Q: What does DFT-PBEsol give for delta-tantalum mononitride [Fm-3m]?
A: The volume of the conventional unit cell is 83.78 Å³ and the number of formula units Z is 4.

Q: What does rVV10 give for USb2O6 [C2/m]?
A: The volume of the unit cell (18 atoms) is 275.1 Å³ and the volume per atom is 15.28 Å³.

Task: estimate the DFT-r2SCAN result for MoSI [F-43m].
Answer: volume of the conventional unit cell (48 atoms) 1148 Å³

Q: What does DFT-r2SCAN give for CaAgAsO4 [Cmcm]?
A: The unit cell volume (Z = 4) is 388.1 Å³.

Q: What does SevenNet-l3i5 (machine-learned potential) give for SrLi2O2 [I4_1/amd]?
A: The unit cell volume (Z = 4) is 279.9 Å³.

Task: estimate the r²SCAN-L result for Cu2NiCo [P4/mmm].
Answer: volume of the conventional unit cell (4 atoms) 45.41 Å³ and volume per atom 11.35 Å³

Q: What does DFT (LDA) give for InGaS2 [P-6m2]?
A: The cell volume V (8 atoms) is 183.1 Å³.

Task: estimate the r²SCAN+rVV10 result for Fe2B3 [Cmcm].
Answer: volume of the unit cell (Z = 4) 154.7 Å³

Task: estimate the rigid-ion Morse (force field) result for ordered Ba0.25Sr0.75O [Pm-3m].
Answer: cell volume V 144.4 Å³ and number of atoms in the cell 8

Q: What does DFT-r2SCAN give for Be7B40C [P1]?
A: The volume of the conventional unit cell (48 atoms) is 352.8 Å³.

Task: estimate the r²SCAN+D4 result for ZrH2Si2O5 [C2].
Answer: unit-cell volume (Z = 2) 315.6 Å³

Q: What does DFT-r2SCAN give for BaPtGa [P-6m2]?
A: The unit cell volume is 80.07 Å³, the number of formula units Z is 1 and the volume per atom is 26.69 Å³.

Task: estimate the DFT-PBEsol result for L12 MnPt3.
Answer: volume of the unit cell (4 atoms) 58.10 Å³

Task: estimate the DFT-PBEsol result for Pt3Al [Pm-3m].
Answer: volume of the conventional unit cell (4 atoms) 57.95 Å³

Task: estimate the DFT-PBEsol result for Ni2AlIn [Pmma].
Answer: cell volume V 366.6 Å³, number of atoms in the cell 24 and volume per atom 15.28 Å³

Task: estimate the rVV10 result for HfZr3Cl8 [R3m].
Answer: conventional cell volume (hexagonal axes) 781.2 Å³ and number of formula units Z 3

Q: What does DFT (LDA) give for fluorite cadmium(II) fluoride?
A: The unit cell volume is 148.6 Å³, the number of formula units Z is 4 and the volume per atom is 12.39 Å³.

Q: What does AM05 give for Ge5SiC2 [R3m]?
A: The unit cell volume (hexagonal axes) is 408.3 Å³ and the number of formula units Z is 3.

Q: What does DFT-r2SCAN give for CaMg2SbAs [P3m1]?
A: The unit cell volume is 129.3 Å³, the number of formula units Z is 1 and the volume per atom is 25.86 Å³.

Q: What does HSEsol give for MgCd15Zn16Se32 [I-4m2]?
A: The cell volume V is 3194 Å³ and the number of atoms in the cell is 128.

Q: What does DFT-PBEsol give for Cs2KRhF6 [Fm-3m]?
A: The conventional cell volume (Z = 4) is 732.5 Å³.

Q: What does DFT-r2SCAN give for Mo2Nb3N5 [P-6m2]?
A: The cell volume V is 105.5 Å³ and the number of formula units Z is 1.

Q: What does rVV10 give for Sn2TeS6 [P-31m]?
A: The conventional cell volume (9 atoms) is 218.8 Å³.

Q: What does DFT-PBEsol give for Y3Sc4GaN8 [Pmmm]?
A: The unit-cell volume is 195.5 Å³ and the number of atoms in the cell is 16.

Q: What does PET-OMat-S (machine-learned potential) give for InGaAl2P4 [Amm2]?
A: The volume of the conventional unit cell is 354.8 Å³ and the number of formula units Z is 2.

Q: What does DFT-PBEsol give for Mg2Sn2S3Se [Pm]?
A: The unit cell volume is 172.0 Å³ and the number of formula units Z is 1.

Task: estimate the DFT-r2SCAN result for SrAu3Zn2 [Cmcm].
Answer: unit-cell volume (24 atoms) 500.9 Å³ and volume per atom 20.87 Å³

Q: What does EAM (force field) give for hcp elemental silver?
A: The unit cell volume (2 atoms) is 34.42 Å³ and the volume per atom is 17.21 Å³.

Task: estimate the PET-OMAD-S (machine-learned potential) result for LaInSi2 [P-3m1].
Answer: unit cell volume 182.6 Å³ and number of formula units Z 2

Task: estimate the DFT-PBE result for Co3Ni2Si10 [Immm].
Answer: cell volume V 388.3 Å³ and number of formula units Z 2

Q: What does DFT-PBEsol give for PdSeS [P2_1/c]?
A: The unit cell volume (12 atoms) is 242.9 Å³.

Task: estimate the r²SCAN+U result for HfV2O5 [Cc].
Answer: conventional cell volume (Z = 4) 360.6 Å³